compound & space group & theory & states at the Fermi level [per eV per atom] \\
\hline
ScZnGe & #194 & r2SCAN & 0.17 \\